At the r²SCAN with the gap of HSE06, with independent particles level, spinel manganese thiochromite (gap: HSE06) shows a thickness giving an optical density (OD) of 3 at a wavelength of 193 nm of 58 nm, a n_film(193 nm) of 1.99 and a 193 nm k value of the film of 1.83.